Calculated properties

LaPdSb in P6_3mc was studied in r2SCAN meta-GGA, where its ρ equals 7.96 g/cm^3, its E_compound − E_competing phases equals -104 meV atom⁻¹, its cohesive energy Ec equals 4.79 eV/atom and its electronic density of states at the Fermi level N(EF) equals 0.137 per eV per atom.
PbFe2F6 in C2/c was studied in PBE+U, where its ρ equals 5.06 g/cm^3.
Within GGA-PBEsol, zinc-blende AlAs in F-43m (at 4 GPa) is found to have a theoretical band gap of 1.25 eV. When AlAs (sphalerite, F-43m) at ambient pressure is measured, the band gap is 2.23 eV (298 K).
Within DFT-LDA, NiCu2In in F-43m (keeping the NiCu2Al lattice) is found to have a density of states within about 0.2 eV of the Fermi energy of 0.360 states/eV per atom, an average Fermi velocity of 9.114 10⁵ m/s and a maximum atom-resolved spin moment of 0.000 μB.
PtCd4 in Im-3m was studied in phonons alone in r²SCAN, at 300 K, where its electron mean free path λ at room temperature (r2SCAN) equals 18.8 nm.
Within r2SCAN meta-GGA, TiCu4Be in Cmc2_1 is found to have a total magnetic moment per atom of 0.00 μ_B/atom.
RbCl5 in Cm was studied in HSE06 hybrid DFT, where its theoretical band gap equals 3.60 eV.
KYO2 in R-3m was studied in PBE0, where its theoretical band gap equals 6.38 eV.